First-principles data

crystal; space group; functional; result
Zr2CTe; P63/mmc, #194; SevenNet-0 (machine-learned potential); cell volume V (Z = 2) 147.9 Å³
BaEr2CuO5; Pnma; RPBE; "volume of the unit cell 510.5 Å³; number of atoms in the cell 36"
SnCdSiGeO7; P1, #1; MACE-MPA-0 (machine-learned potential); "cell volume 141.8 Å³; number of formula units Z 1"
Mn4ZnS5; P3m1, #156; r2SCAN+rVV10; unit cell volume (Z = 1) 207.0 Å³
RuLa4; I41/amd, #141; DFT-r2SCAN; "cell volume 692.6 Å³; number of atoms in the cell 20; volume per atom 34.63 Å³"
Au5YLa4; P4/mmm, #123; DFT-r2SCAN; volume of the unit cell (10 atoms) 260.3 Å³
AuAgBaSiSe4; C2, #5; DFT-PBEsol; "volume of the unit cell 413.0 Å³; number of atoms in the cell 16; volume per atom 25.81 Å³"
Hg2SeTe; I-42m; Stillinger-Weber (force field); "cell volume V 986.7 Å³; number of formula units Z 8"